Computed values

| Compound | Symmetry | Case | measured | Theory | Result |
|---|---|---|---|---|---|
| CuBaSeF | P4/nmm, no. 129 | - | - | DFT-r2SCAN | average electron effective mass 0.43 m_0 |
| Cd3PbS4 | Cm, no. 8 | - | - | BEEF-vdW | calculated maximum gap around the Fermi energy 1.446 eV; calculated HOMO-LUMO energy gap ΔEHL 1.446 eV |
| NbCo3Ba4O12 | P1, no. 1 | - | - | r2SCAN+U | Pugh's ratio B/G 1.93; longitudinal speed of sound 5.86 km/s; transverse elastic wave velocity vt 3.24 km/s; mean sound velocity vm 3.61 km/s; θD 459 K; minimum phonon thermal conductivity 1.2 W/m·K |
| AlMn5Zr | Pnma, no. 62 | - | - | DFT-r2SCAN | volume 15.0 Å^3/atom |
| Na2FeH2P2O6 | Pnma, no. 62 | - | - | r2SCAN+U | energy above the convex hull 0.0 meV atom⁻¹; density ρ 2.87 g/cm3 |
| RbTaI6 | F-43m | - | - | r2SCAN+rVV10 | volume 45.1 Å^3/atom |
| Zr5Hf | P6/mmm, no. 191 | - | - | PBEsol+SOC | ħω_ph at 50% of cumulative ρ(77 K) 13 meV |
| C5H5NS | P2_1/c, no. 14 | - | - | r2SCAN+rVV10 | E_f -0.02 eV atom⁻¹ |
| I4_1/amd TiO2(101) deposited on P-3m1 Pr2O3(0001) | - | - | - | r2SCAN+rVV10 | W_sep 1.73 J m-2; shortest nearest-neighbor distance across the interface 1.83 angstrom; dipole-induced potential shift at the interface 1.33 eV |
| Cu5Ni | Amm2, no. 38 | - | - | DFT-r2SCAN | real part of the dielectric function at 633 nm -12; imaginary part of the dielectric constant at a wavelength of 633 nm 16 |
| Al5In2As6Sb | R3m, no. 160 | - | - | DFT-PBEsol | E_f -0.29 eV atom⁻¹ |
| SnAuLaS | R-3m, no. 166 | - | - | r2SCAN+rVV10 | unscreened free-carrier plasma energy ħω_p 3.42 eV; lowest bare plasma energy over all polarisations 0.74 eV; lowest plasmon excitation energy 10.87 eV; solar absorptance αs (opaque) 52 %; visible light transmittance of a 10 nm film 36 %; hyperbolic bandwidth 0.39 eV |
| Al8Fe4Yb | I4/mmm, no. 139 | - | - | DFT-r2SCAN | elastic modulus c11 270 GPa; elastic modulus c12 29.4 GPa; elastic modulus c13 39.8 GPa; elastic modulus c33 260 GPa; elastic modulus c44 67.9 GPa; elastic modulus c66 71.1 GPa |
| smithsonite (ZnCO3) | R-3c | - | bulk modulus = 124 GPa | DFT-r2SCAN | K0 136 GPa |
| B6P | R-3m, no. 166 | for T = 600 K | - | DFT-r2SCAN | ω at 50% κph accumulation (100 nm grains) 247 cm-1; ω at 90% κph accumulation (100 nm grains) 470 cm-1 |
| amorphous germanium-silicon-antimony-selenium (8 at.% Ge, 5 at.% Si, 16 at.% Sb and 71 at.% Se) | - | - | - | a learned potential | density ρ 4.424 g/cm3; number density 32.190 atoms/nm³ |
| Sn4Ni3MgSr2 | P-4m2, no. 115 | - | - | DFT-r2SCAN | L* value 73; a* 3; colour coordinate b* 11; chroma in the CIE L*a*b* colour space 12 |
| PdSr2Sb2 | C2/m, no. 12 | (001)-oriented surface, outermost layer Sb, subsurface Sr | - | r2SCAN+rVV10 | electron work function 4.34 eV |
| Al2NiY | Cmmm, no. 65 | - | - | DFT-r2SCAN | resistivity × MFP, worst axis 33.1 ×10⁻¹⁶ Ω m² |
| ZrHf4C4 | I4/m, no. 87 | - | - | DFT-r2SCAN | calculated band gap with SOC 0.00 eV |
| Fe2Se3S | Pm | (110) surface, ending in SeS over 2 Fe, from the bulk band edges | - | DFT-r2SCAN | surface electron affinity χ 4.17 eV |
| Zn2Cd2SeTe3 | P-4m2, no. 115 | - | - | BEEF-vdW | lowest optical phonon frequency at Γ (imaginary shown as negative) 28.71 cm-1 |
| Ca2CdWO6 | R3 | - | - | DFT-HSE06 | K0 111 GPa |
| V2U2O11 | P2_1/c, no. 14 | - | V2U2O11 (monoclinic): density = 5.6 g/cm³ (experimental density) | DFT-r2SCAN | energy above the convex hull 12 meV atom⁻¹; atomization energy per atom 6.33 eV atom⁻¹; density ρ 5.18 g/cm3; formation energy E_f calculated with spin–orbit coupling (SOC) -2.899 eV atom⁻¹ |
| TlLiFr2F6 | Fm-3m, no. 225 | - | - | DFT-r2SCAN | energy above the convex hull 22 meV atom⁻¹; density ρ 7.24 g/cm3; formation energy E_f calculated with spin–orbit coupling (SOC) -2.611 eV atom⁻¹ |
| PaRbF6 | Cmme, no. 67 | - | - | DFT-HSE06 | calculated minimum direct band gap 6.38 eV; calculated band gap with SOC 6.15 eV; calculated lowest direct bandgap including spin-orbit interaction 6.15 eV |
| Ni3Ca2Si2 | C2/m, no. 12 | - | - | DFT-r2SCAN | hyperbolic bandwidth 0.40 eV; absorptive part ε2 of the interband dielectric function averaged from 800 to 2500 nm 25 |
| Fe2NbHf3 | P4/mmm, no. 123 | - | - | DFT-r2SCAN | resistivity × MFP, worst axis 55.8 ×10⁻¹⁶ Ω m² |
| Sn2Rh4YCa | P-6m2, no. 187 | - | - | DFT-r2SCAN | calculated band gap with SOC 0.00 eV |
| NiCo4 | Immm, no. 71 | - | - | DFT-r2SCAN | bare plasma frequency ωpl 7.25 eV; root mean square (RMS) electron velocity on the Fermi surface 4.98 ×10⁵ m/s; ρ0 × λ 6.50 ×10⁻¹⁶ Ω m²; lowest free-carrier plasma energy 7.02 eV; maximum plasma frequency 7.61 eV; figure of merit ρλ along the optimal transport axis 5.91 ×10⁻¹⁶ Ω m² |
| Cr6PdGa4 | P4/mmm | - | - | DFT-r2SCAN | maximum on-site magnetic moment 3.20 Bohr magnetons; net magnetization 0.00 T; magnitude of the spin polarisation P at the Fermi energy 0.00 % |
| ZnAl2S4 | I-42m | - | - | DFT-r2SCAN | ion-clamped dielectric constant 4.75; ionic contribution to the dielectric constant 2.72; index of refraction 2.18; linear birefringence 0.013; normal-incidence reflectance below the band gap 0.138; electronic polarizability 19.2 Å³ per formula unit |